1. TiTaNi6 (space group P-6m2): DFT (r2SCAN) energy of formation -0.39 eV per atom
2. Sn2SbTe (space group R-3m): r²SCAN+rVV10 reflectance (450 nm) 78 %, reflectance (550 nm) 73 %, reflectance (633 nm) 71 %, reflectance (650 nm) 72 %
3. Cr2SnBi4 (space group P3m1): r²SCAN+rVV10 energy of formation 0.17 eV per atom
4. YMg4Pd2 (space group P4_2/mnm): DFT (r2SCAN) interband ε2 (0.5 eV) 120, interband ε2 (0.75 eV) 58, interband ε2 (1 eV) 35, interband ε2 (1.25 eV) 24, interband ε2 (1.5 eV) 18, interband ε2 (2 eV) 11
5. Mg2Rh3Sn (space group Cmmm): DFT (r2SCAN) elastic constant (C11) 265 GPa, elastic constant (C12) 77.0 GPa, elastic constant (C13) 102 GPa, elastic constant (C22) 258 GPa, elastic constant (C23) 103 GPa, elastic constant (C33) 247 GPa
6. AgSnTeS4 (space group Imma): DFT (r2SCAN) band centre from the Fermi level (filled shells, Te 5s) -12.05 eV, electrons per atom (filled shells, Te 5p) 3.1, electrons per atom (filled shells, S 3p) 4.6, band centre from the Fermi level (filled shells, S 3p) -3.90 eV
7. MnPd4Au (space group C2/m): DFT (r2SCAN) largest spin moment within a sphere 4.27 μB
8. RbNaTeBr4Cl2 (space group C2): hybrid DFT (HSE06) lowest optical phonon at the zone centre (negative if imaginary) 18.57 cm⁻¹